Calculated properties

## rhombohedral La₈Sb₅S₃ (space group R-3m)
HSE results
unit-cell volume (hexagonal axes): 1497 Å³
number of formula units Z: 3